| crystal | symmetry | method | result |
|---|---|---|---|
| Sc2Rh6P | Fm-3m | r2SCAN meta-GGA | dip position in the reflection spectrum 460 nm; minimum reflectance of the dip 50 % |
| Th2CBr3 | C2/m, no. 12 | r2SCAN+rVV10 | Br 4p electron count per atom (filled states) 5.3; DOS-weighted average of E − E_VBM over occupied Br 4p states -5.51 eV |
| KCaP | P4/nmm, no. 129 | DFT (PBEsol) | electron effective mass m* 0.30 m0 |
| CsCuTiSeS2 | Pnma, no. 62 | r2SCAN+rVV10 | density 4.57 g/cc; energy relative to the most stable decomposition products 8 meV atom⁻¹; cohesive energy 4.39 eV per atom |